r2SCAN meta-GGA run on Ba7Pd2In2 in Cmmm, No. 65 finished: electrons per atom (filled shells, Ba 5p) = 6.0, band centre from the Fermi level (filled shells, Ba 5p) = -14.45 eV, electrons per atom (filled shells, Pd 4d) = 9.7, band centre from the Fermi level (filled shells, Pd 4d) = -3.01 eV, electrons per atom (filled shells, In 5s) = 1.6, band centre from the Fermi level (filled shells, In 5s) = -5.03 eV
optPBE-vdW run on Mo6RuCo in Pm-3, No. 200 finished: calculated band gap = 0.00 eV